We ran r2SCAN+rVV10 on orthorhombic Fe₃Al₂Si₄(001) on a rhombohedral MgCN₂(011̄2) substrate (remark: this method failed a lab check: work of separation) and found that its work of separation is 1.08 J m-2. When ZrIrCu4 (F-43m) is calculated with r²SCAN, the spectral position of the reflectivity minimum is 690 nm and the reflectance at the dip minimum is 46 %. We ran r2SCAN+SOC on Ni₉Mg₂Ca (R3̄m, No. 166) and found that its magnetocrystalline anisotropy constant is 0.24 MJ/m³, its magneto-crystalline anisotropy energy E_MCA is 0.026 meV per magnetic atom, its anisotropy field is 2.2 T, its magnetic hardness parameter κ is 2.01, its theoretical (BH)_max is 15 kJ/m³ and its spin magnetization is 0.27 T. When Pt₃Ca₂O₈ (C2/m, No. 12) is calculated with r2SCAN+SOC, the SOC-induced valence-band spin splitting is 0.00 meV, the valence-band linear Rashba/Dresselhaus spin-splitting coefficient is 0.00 eV Å, the spin-orbit-induced spin splitting in the conduction band is 0.00 meV and the spin-splitting strength α in the conduction band is 0.00 eV Å.